Task: estimate the DFT-HSE06 result for SnSiS4 (I-4, No. 82).
Answer: theoretical direct band gap 3.481 eV